melt-quenched amorphous Si0.5La0.4Y0.1O1.251N0.333 was studied in r2SCAN (remark: a learned potential made the glass), where its formation energy equals -2.947 eV per atom.
amorphous Ge29Se45.4Te25.6 was studied in r²SCAN+D3 (remark: a learned potential made the glass), where its formation energy equals -0.0882 eV per atom.
melt-quenched amorphous Si0.42Al0.3Mg0.15Y0.13O1.169N0.311 was studied in r2SCAN (remark: a learned potential made the glass), where its formation energy equals -2.682 eV per atom.
Within r2SCAN, melt-quenched amorphous Si0.85Mg0.1Y0.05O1.141N0.489 (remark: a learned potential made the glass) is found to have a formation energy of -2.310 eV per atom.
Within r2SCAN, melt-quenched amorphous La0.59Si0.41O1.157N0.365 (remark: a learned potential made the glass) is found to have a formation energy of -2.918 eV per atom.